crystal  space group  case  experiment  theory  result
stannite HgCu2GeTe4  I-42m, No. 121  -  -  DFT (r2SCAN)  lowest Γ-point phonon frequency excluding acoustic modes (imaginary reported as negative) 36.14 cm⁻¹; average linear thermal expansion coefficient at 300 K 9.990 ppm/°C; macroscopic Grüneisen parameter at 300 K 1.106; Cp at 300 K 195.12 J/(mol K); S_298.15 350.16 J/(mol K)
MgZrGa2  P4/mmm  -  -  DFT (r2SCAN)  lowest Γ-point phonon frequency excluding acoustic modes (imaginary reported as negative) 128.2 cm⁻¹; average linear thermal expansion coefficient at 300 K 12.70 ppm/°C; linear thermal expansion coefficient perpendicular to the c axis at 300 K 15.33 ppm/°C; αc at 300 K 7.436 ppm/°C; macroscopic Grüneisen parameter at 300 K 1.613; Cp at 300 K 95.92 J/(mol K)
Heusler AlRu2Ta  -  -  -  PET-OMAD-S (machine-learned potential)  lowest Γ-point phonon frequency excluding acoustic modes (imaginary reported as negative) 176.6 cm⁻¹; average linear thermal expansion coefficient at 300 K 6.474 ppm/°C; macroscopic Grüneisen parameter at 300 K 1.751; Cp at 300 K 91.64 J/(mol K); S_298.15 107.16 J/(mol K)
Nb3Rh intermetallic  Pm-3n, No. 223  -  -  DFT (PBEsol)  lowest Γ-point phonon frequency excluding acoustic modes (imaginary reported as negative) 108.0 cm⁻¹; average linear thermal expansion coefficient at 300 K 5.759 ppm/°C; macroscopic Grüneisen parameter at 300 K 1.571; Cp at 300 K 97.68 J/(mol K); S_298.15 133.72 J/(mol K)
Y2AsSe  Pmmn, No. 59  -  -  DFT (r2SCAN)  lowest Γ-point phonon frequency excluding acoustic modes (imaginary reported as negative) 79.40 cm⁻¹; average linear thermal expansion coefficient at 300 K 10.40 ppm/°C; macroscopic Grüneisen parameter at 300 K 1.544; Cp at 300 K 97.56 J/(mol K); S_298.15 141.40 J/(mol K)
barium strontium silver arsenide BaSrAg2As2  P-3m1, No. 164  -  -  DFT (PBEsol)  lowest Γ-point phonon frequency excluding acoustic modes (imaginary reported as negative) 58.91 cm⁻¹; average linear thermal expansion coefficient at 300 K 14.71 ppm/°C; linear thermal expansion coefficient perpendicular to the c axis at 300 K 13.75 ppm/°C; αc at 300 K 16.62 ppm/°C; macroscopic Grüneisen parameter at 300 K 1.422; Cp at 300 K 148.50 J/(mol K)
4H-SiC  -  started as P63mc  linear thermal expansion coefficient 4 10⁻⁶/K (4H), linear thermal expansion coefficient 4.2 10⁻⁶/K (4H, in the basal plane), linear thermal expansion coefficient 4.68 10⁻⁶/K (4H, along c), heat capacity 28 J/(mol K) (4H); SiC (phase not stated): Grüneisen parameter 0.76 (300 K)  DFT (r2SCAN)  lowest Γ-point phonon frequency excluding acoustic modes (imaginary reported as negative) 200.3 cm⁻¹; average linear thermal expansion coefficient at 300 K 2.297 ppm/°C; linear thermal expansion coefficient perpendicular to the c axis at 300 K 2.251 ppm/°C; αc at 300 K 2.391 ppm/°C; macroscopic Grüneisen parameter at 300 K 0.733; Cp at 300 K 26.66 J/(mol K)
Sc2RuIr intermetallic  Fm-3m, No. 225  -  -  DFT (r2SCAN)  lowest Γ-point phonon frequency excluding acoustic modes (imaginary reported as negative) 159.6 cm⁻¹; average linear thermal expansion coefficient at 300 K 7.747 ppm/°C; macroscopic Grüneisen parameter at 300 K 1.650; Cp at 300 K 94.96 J/(mol K); S_298.15 122.28 J/(mol K)